{"formula": "Sc2Tc3Ni", "sg": "R-3m", "xc": "r²SCAN", "total spin moment [μB per formula unit]": 0.00}
{"formula": "TiRe3", "sg": "P4/mmm, tetragonal", "xc": "r²SCAN", "net moment [μB/formula unit]": 0.00}
{"formula": "Li6Zn13O16", "sg": "P-43n, cubic", "xc": "r²SCAN", "magnetic moment per formula unit [μB]": 0.00}
{"formula": "CoCu2", "sg": "C2/m, monoclinic", "xc": "GGA-PBE", "remark": "another spin order may be lower", "net magnetic moment [μB per formula unit]": 1.44}
{"formula": "TiCoGa4Al", "sg": "P4/mmm, tetragonal", "xc": "BEEF-vdW", "total spin moment [μB/formula unit]": 0.00}
{"formula": "half-Heusler HfPtGe", "sg": "F-43m", "xc": "r²SCAN", "magnetic moment [μB per formula unit]": 0.00}
{"formula": "NaAlMo2O8", "sg": "P-3m1, trigonal", "xc": "r²SCAN", "magnetic moment per formula unit [μB]": 0.00}
{"formula": "θ-CuAl2", "sg": "I4/mcm, tetragonal", "xc": "r²SCAN", "net magnetic moment [μB per formula unit]": 0.00}
{"formula": "Gd3CuO6", "sg": "Ia-3, cubic", "xc": "r2SCAN+rVV10", "total spin moment per formula unit [μB]": 19.0}
{"formula": "MnS2", "sg": "Pa-3", "xc": "LAK", "remark": "other calculations of this phase find no net moment", "total magnetic moment [μB per formula unit]": 1.00}
{"formula": "LuBi2O4Cl", "sg": "P4/mmm, tetragonal", "xc": "r2SCAN+D4", "total magnetic moment [μB/formula unit]": 0.00}
{"formula": "RbCaI3", "sg": "R-3c", "xc": "r2SCAN+rVV10", "magnetic moment per formula unit [μB]": 0.00}
{"formula": "CsZnSF", "sg": "Cmcm", "xc": "HSE06", "net moment [μB/formula unit]": 0.00}
{"formula": "Fe5Co2Pt", "sg": "R3m, rhombohedral", "xc": "GGA-PBEsol", "remark": "another spin order may be lower", "magnetic moment per formula unit [μB]": 17.09}
{"formula": "Ag2HgGeTe3Se", "sg": "Cm, monoclinic", "xc": "r2SCAN+rVV10", "total magnetic moment per formula unit [μB]": 0.00}
{"formula": "PHF2", "sg": "Cmc21, orthorhombic", "xc": "r2SCAN+rVV10", "magnetic moment [μB per formula unit]": 0.00}
{"formula": "HfGe7O16", "sg": "Fmmm, orthorhombic", "xc": "r²SCAN", "net moment per formula unit [μB]": 0.00}
{"formula": "NiSc7Cl12", "sg": "R-3", "xc": "r²SCAN", "net magnetic moment [μB per formula unit]": 1.0}
{"formula": "Al2S3", "sg": "Pbcn, orthorhombic", "xc": "r²SCAN", "magnetic moment [μB per formula unit]": 0.00}
{"formula": "FeAlCrO4", "sg": "Imma, orthorhombic", "xc": "r²SCAN", "total magnetic moment [μB per formula unit]": 1.00}
{"formula": "Y3ScS6", "sg": "R-3, rhombohedral", "xc": "r2SCAN+rVV10", "net moment per formula unit [μB]": 0.00}
{"formula": "Mg4B6O13", "sg": "I-43m, cubic", "xc": "r²SCAN", "net magnetic moment [μB/formula unit]": 0.00}
{"formula": "FePt3", "sg": "P4/mmm, tetragonal", "xc": "r²SCAN", "magnetic moment [μB per formula unit]": 0.00}
{"formula": "MoN2", "sg": "I-42d, tetragonal", "xc": "r2SCAN+rVV10", "net magnetic moment [μB per formula unit]": 0.00}